Computed values

## hexagonal PdSrAs (P6<sub>3</sub>/mmc)
LDA results
lowest zone-center optical phonon frequency (negative if imaginary): 64.88 cm^-1